Calculated properties

With PBE, we obtain for CrMnSTe [P3m1, No. 156] (remark: another spin order may be lower) a net moment of 0.90 μB/formula unit.

Calculations on Ba$_{2}$CdTi$_{2}$O$_{7}$ [P$\bar{4}$2$_{1}$m, No. 113] with HSE06 yield a net magnetic moment of 0.00 μB per formula unit.